| Compound | Space group | System | Theory | Result |
|---|---|---|---|---|
| Ga3InN3As | Cm | silicon at the nitrogen position (next to 3 Ga and 1 In), 1 in 12 | r2SCAN | lattice constant a 12.36 Å; lattice constant b 3.629 Å; lattice constant c 6.096 Å; mean distance from the doped site to its 4 nearest neighbours 2.432 Å; change in volume per atom 3.631 % |
| ZnMn2Nb3 | P4/mmm | - | r2SCAN | volume 14.8 Å³/atom |